Computed values

NdZn4 [Cmcm] by DFT (r2SCAN) => bulk resistivity at room temperature 30.3 micro-ohm cm
TiVW2N4 [Amm2] by DFT (r2SCAN) => bulk resistivity at room temperature 22.5 micro-ohm cm
ZrAuCuIn [F-43m], keeping the ZrIrCuIn lattice by DFT (r2SCAN) => bulk resistivity at room temperature 24.8 micro-ohm cm
Sc4Ir7Si6 [Im-3m] by DFT (r2SCAN) => bulk resistivity at room temperature 47.0 micro-ohm cm
Sc5SiSe4 [I4/m] by DFT (r2SCAN) => bulk resistivity at room temperature 28.0 micro-ohm cm
La3Pd4Ge4 [Immm] by DFT (r2SCAN) => bulk resistivity at room temperature 84.0 micro-ohm cm
scandium monotelluride (ScTe) [P4/nmm] by DFT (r2SCAN) => bulk resistivity at room temperature 83.6 micro-ohm cm
VAu4 [I4/m] by DFT-PBEsol => bulk resistivity at room temperature 48.0 micro-ohm cm
Cr2TiS4 [C2/m] by DFT-PBEsol => bulk resistivity at room temperature 83.0 micro-ohm cm
DyZn5 [P6/mmm] by DFT (r2SCAN) => bulk resistivity at room temperature 18.0 micro-ohm cm
La2Al2Te [R-3m] by DFT-PBEsol => bulk resistivity at room temperature 48.5 micro-ohm cm
Pr2MoC2 [P42/mnm] by DFT (r2SCAN) => bulk resistivity at room temperature 110.0 micro-ohm cm
RuIrGe2 [Pmc21] by DFT (r2SCAN) => bulk resistivity at room temperature 59.4 micro-ohm cm
YPt5Al2 [I4/mmm] by PBEsol+SOC => bulk resistivity at room temperature 13.0 micro-ohm cm
NiCo2Ge2 [P3m1] by DFT-PBEsol => bulk resistivity at room temperature 17.1 micro-ohm cm
Ti2CN [R-3m] by DFT (r2SCAN) => bulk resistivity at room temperature 13.0 micro-ohm cm